According to r²SCAN+rVV10 with HSE06 band edges, a Cd-on-Cs antisite (CdCs) in cesium cadmium bromide (P6₃/mmc) has a number of unpaired electrons in the +1 charge state of 0.00, a number of unpaired electrons in the 0 charge state of 1 and a number of unpaired electrons in the -1 charge state of 0.00. At the DFT (PBEsol) level, calcium peroxide (I4/mmm) shows an electron band mass of 1.41 m_e. According to r2SCAN meta-GGA, Zr₂ON₂ (P1) has an energy separation between the two highest valence bands of 0.05 eV. According to HSE06 hybrid DFT, the (101) surface plane of η-manganese(II) nitride (5.4 Å film) (remark: not the ground state; doubtful: the result may owe much to the strain of another method's geometry) has a maximum site-projected spin moment of 3.853 μB. According to r²SCAN+rVV10, C₂H₇N₃O₃ (Pna2₁) has a conduction-band density-of-states effective mass of 8.8 m_e, an effective density of states in the conduction band at room temperature of 6.6e+20 cm^-3, a ΔE to next CB of 0.00 eV, a hole eff. mass of 6.8 m_e, a hole density-of-states effective mass of 10 m_e and a VB effective density of states at room temperature of 7.9e+20 cm^-3. According to OFR2, titanium silicon carbide (P6₃/mmc) has a net spin moment of 0.00 μB/atom. At the HSE06 hybrid DFT level, the (0001) surface plane of KCaBe₂(BO₃)₂F (P-31c) (outermost layer KF, subsurface Be, from the bulk band edges) shows a VBM depth below vacuum of 5.56 eV. According to r²SCAN+rVV10 shifted to the HSE06 gap, RbTl₂VSe₄ (I-42m) has a computed excess of the optical onset over the energy gap of 0.03 eV, a lowest photon energy with direct absorption coefficient α_dir ≥ 10 μm⁻¹ of 2.48 eV, a direct absorption coefficient at 589 nm of 0.00 per μm and a limiting efficiency of a 0.5-micrometre-thick solar cell based on the direct absorption spectrum of 16.3 %. At the r²SCAN+rVV10 level, a film of K₂SiF₆(111) (Fm-3m) on Ba₅Ta₄O₁₅(0001) (P-3m1) shows a work of separation of 0.830 J/m2, a minimum distance across the interface d_min of 2.78 Å and an interface dipole barrier of 0.954 eV. According to vdW-DF-C09, β-vanadium pentoxide (+1% biaxial strain in the (001) plane) has a direction-averaged hole mass m_h (harmonic mean) of 2.236 m_e. According to r²SCAN+U and HSE06, BiNiB₃O₇ (Aem2) has a frequency of the strongest IR mode of 1129 cm-1, a band strength A of the most intense IR absorption of 3697 km/mol, a sum of infrared (IR) band intensities of 11751 km/mol and a highest longitudinal-optic (LO) polar mode frequency of 1316 cm-1. At the r2SCAN meta-GGA level, dicalcium ruthenate (Pbca) (at 300 K) shows a median free path ℓ of the phonons that carry heat of 35 nm, a median v_g of heat-carrying phonons of 3.3 km/s and a median τ of heat-carrying phonons of 9.3 ps. According to r2SCAN meta-GGA, PtSi3P2 (P1) has a refractive index n for polarisation along θ = 76° from z, φ = −155° from x of 3.907, a refractive index n for polarisation along θ = 14° from z, φ = 27° from x of 4.091 and a refractive index n for polarisation along θ = 90° from z, φ = −64° from x of 4.125. At the HSE06 hybrid DFT level, Sc₃Hf₂ZrIr₆ (Cmmm) shows an E_f of -1.12 eV atom⁻¹. At the r2SCAN meta-GGA level, Rb₂HgCdF₆ (Fm-3m) shows an average partial charge on rubidium by Bader partitioning of 0.92 e, an average partial charge on mercury by Bader partitioning of 1.32 e, an average partial charge on cadmium by Bader partitioning of 1.50 e and an average partial charge on fluorine by Bader partitioning of -0.77 e. At the r²SCAN+rVV10 level, Ca₄PSe₂Br (P2/m) shows an electron band mass of 0.42 m_e.